compound, symmetry, functional, result
AgBiO3, R-3, PET-OMat-S (machine-learned potential), volume of the unit cell (hexagonal axes) 462.8 Å³; number of atoms in the cell 30; volume per atom 15.43 Å³
NbAl, P6_3/mmc, MACE-MPA-0 (machine-learned potential), cell volume V (4 atoms) 69.18 Å³
PdPtAuZn, I4/mmm, HSE06, volume of the conventional unit cell 243.9 Å³; number of atoms in the cell 16
SiGe, I-4m2, GFN1-xTB (tight binding), conventional cell volume 71.48 Å³; number of atoms in the cell 4
La2PdZn2, C2/m, HISS, unit-cell volume 233.0 Å³; number of atoms in the cell 10
LaRh2ZnIn2, Cccm, HSE06, volume of the conventional unit cell (Z = 4) 488.5 Å³
ZrLi, P4/nmm, PET-OMAD-S (machine-learned potential), cell volume V 84.05 Å³; number of formula units Z 2
Ca2NiPtGa, Imm2, MS-PBEl, cell volume 206.0 Å³; number of formula units Z 2
ZnHfN2, I41/amd, r2SCAN, cell volume V 180.5 Å³; number of formula units Z 4; volume per atom 11.28 Å³
CsCaI2Br, Pmmm, RPBE, unit cell volume 241.1 Å³; number of atoms in the cell 5
orthorhombic NiGe, Pnma, PET-MAD-S 1.6 (machine-learned potential), unit cell volume (Z = 4) 106.4 Å³; volume per atom 13.30 Å³
YPd2Al3, P6/mmm, PBEsol, unit-cell volume (6 atoms) 103.1 Å³
Ca2SnGeTe4, P2/m, PBEsol, cell volume 241.8 Å³; number of atoms in the cell 8
ScNi4Au, F-43m, HSE06, unit cell volume (24 atoms) 309.4 Å³
RbKAu2C4, P-4m2, LDA, unit-cell volume 185.7 Å³; number of atoms in the cell 8
Cs2AgInCl6 double perovskite, -, r2SCAN, unit cell volume (40 atoms) 1167 Å³
Ba3RuMn2O9, R3m, PBEsol, cell volume (hexagonal axes) 580.0 Å³; number of atoms in the cell 45
KRbCdSnCl6, R3, PBEsol, "unit cell volume (hexagonal axes, Z = 3) 876.8 Å³"
WTa2S2Se4, Cm, rVV10, unit cell volume (Z = 2) 385.2 Å³
Be4Se3O, P-43m, r2SCAN, cell volume 113.3 Å³; number of atoms in the cell 8; volume per atom 14.17 Å³
Si, C2/m, SCC-DFTB (tight binding), unit cell volume (16 atoms) 339.4 Å³
Ca4Cd, P-1, r2SCAN+D3(BJ), unit cell volume 180.7 Å³; number of formula units Z 1
Cu2CrS4, I-42m, rVV10, cell volume (14 atoms) 279.0 Å³
Cd2SnPbP4, I-4, HSEsol, cell volume V 406.9 Å³; number of atoms in the cell 16; volume per atom 25.43 Å³